Computed values

- Fe3Co4Ni2Si3 (P-3m1): PET-OMat-S (machine-learned potential) unit cell volume 133.3 Å³, number of formula units Z 1